Q: What does r²SCAN shifted to the HSE06 gap + SOC give for Rb3Pa3UN8 [R-3m, rhombohedral]?
A: The refractive index n (λ → ∞) is 2.31, the electronic part of the relative permittivity (εel) is 5.34, the refractive index n (λ = 589 nm) is 2.43, the long-wavelength Δn is 0.417, the birefringence at 589 nm is 0.497 and the E_onset (direct absorption, α = 1/μm) is 2.97 eV.